Ta<sub>2</sub>TiSi<sub>4</sub>Ge<sub>2</sub> in No. 1 by DFT-PBEsol -> cell volume 131.8 Å³, number of atoms in the cell 9